Computed values

Crystal; Symmetry; Functional; Remark; Magnetic moment [μB/formula unit]
TaV(PO4)3; R3c; r²SCAN+U; -; 1.00
V2Mo2S4TeSe3; Pm; rev-vdW-DF2; another spin order may be lower; 1.56
CoCrRhSe4; Cm; DFT-PBEsol; another spin order may be lower; 2.75
BiRuFe2O6; R3; DFT (r2SCAN); "not the ground state; doubtful"; 8.38
Y4CoPt; C2/c; DFT (r2SCAN); -; 0.00
K4FeTe3; P21/m; hybrid DFT (HSE06); -; 0.00
MnRuRhSb; F-43m; DFT (r2SCAN); -; 5.01
Sr3ZnN; Pm-3m; r²SCAN+rVV10; -; 0.00
bismuth chromite (BiCrO3); R3c; LAK; -; 0.00
AgZn2InSe4; Pc; r²SCAN+rVV10; -; 0.00
Co2ZnGe; Fm-3m; DFT (r2SCAN); -; 0.00
Fe2CoNi; P-6m2; DFT-PBEsol; another spin order may be lower; 6.77
U2Co3Ge; P63/mmc; DFT (r2SCAN); other calculations of this phase find no net moment; 2.50
Pu3TeCl7; P3m1; r²SCAN+rVV10; -; 15.00
Nb7O17; P-4m2; DFT (r2SCAN); -; 0.00
Sc3AlSi2; Cmcm; r²SCAN+rVV10; -; 0.00
Cu2MgGeTe4; I-42m; hybrid DFT (HSE06); -; 0.00
CaWMnP2; I-4m2; MS-PBEl; another spin order may be lower; 2.43
Zr4WCr; P4/mmm; BLYP; another spin order may be lower; 1.48
Pt2NiGe; Fmmm; DFT (r2SCAN); -; 0.00
OsPtSi; Pnma; DFT (r2SCAN); -; 0.00
NiNbTe5; Cmcm; r²SCAN+rVV10; -; 0.00
KCuPS4; I-4; DFT (r2SCAN); another spin order may be lower; 1.00
K2AgCuSe2; P-4m2; DFT (r2SCAN); -; 0.00